{"formula": "hexagonal PtSn", "xc": "r2SCAN", "pressure shift rate of the highest-frequency vibrational mode [cm-1/GPa]": 2.8, "Grueneisen coefficient of the highest-lying vibrational mode": 2.15, "smallest Gruneisen parameter of phonon modes at 50 cm-1 and above": 2.1, "elastic bulk modulus [GPa]": 144}
{"formula": "Sc5Hf3N8", "sg": "R-3m, No. 166", "xc": "r2SCAN", "pressure shift rate of the highest-frequency vibrational mode [cm-1/GPa]": 3.5, "Grueneisen coefficient of the highest-lying vibrational mode": 1.33, "smallest Gruneisen parameter of phonon modes at 50 cm-1 and above": 1.21, "elastic bulk modulus [GPa]": 236}
{"formula": "SrCr2As2", "sg": "I4/mmm, No. 139", "xc": "r2SCAN", "pressure shift rate of the highest-frequency vibrational mode [cm-1/GPa]": 5.0, "Grueneisen coefficient of the highest-lying vibrational mode": 1.13, "smallest Gruneisen parameter of phonon modes at 50 cm-1 and above": 0.8, "elastic bulk modulus [GPa]": 58}
{"formula": "kagome Fe3Sn2", "xc": "r2SCAN", "pressure shift rate of the highest-frequency vibrational mode [cm-1/GPa]": 4.2, "Grueneisen coefficient of the highest-lying vibrational mode": 1.31, "elastic bulk modulus [GPa]": 82}